* manganese(II) metaphosphate (MnP2O6) (C2/c): r2SCAN+U formation energy from the elements -2.43 eV per atom
* SrBiS2F (P4/nmm), holes in the valence band: r2SCAN + spin-orbit coupling (remark: The undoped crystal's own electrons and holes change the coefficient by 10 μV/K or more up to 10¹⁸ per cm³ at 600 K and up to 10¹⁹ at 900 K, and the second set's often at heavier doping and lower temperature too. Those values, of which some even have their sign reversed, hang on the gap, and on giving electrons and holes the same relaxation time. r2SCAN usually makes a gap too narrow. HSE06 gives these bands a gap of 0.70 eV) S at carrier concentration 1e+18 cm⁻³ and T = 900 K -90 uV/K, S at carrier concentration 1e+19 cm⁻³ and T = 900 K 154 uV/K, S at carrier concentration 1e+20 cm⁻³ and T = 900 K 215 uV/K, S at carrier concentration 1e+21 cm⁻³ and T = 900 K 81 uV/K